Calculated properties

HSE06 gives La2Ru2GeSi in P4mm a calculated E_g of 0.00 eV.
rev-vdW-DF2 gives NbMo2Se4Te2 in P-6m2 (-0.8% [11-20] uniaxial strain) a calculated E_g of 0.00 eV.